DFT results

With DFT-LDA, we obtain for Li3PSe4 in P-43m a volume of the conventional unit cell of 224.7 Å³, a number of formula units Z of 1 and a volume per atom of 28.09 Å³.

Calculations on Li2TeCl6 in P-31m with r2SCAN+rVV10 yield a cell volume V (9 atoms) of 207.1 Å³.

Calculations on ScHf2P in Cmcm with DFT (PBEsol) yield a unit cell volume of 303.0 Å³ and a number of formula units Z of 4.

With hybrid DFT (HSE06), we obtain for YRh2Sn in I4/mmm a unit cell volume of 142.6 Å³, a number of formula units Z of 2 and a volume per atom of 17.83 Å³.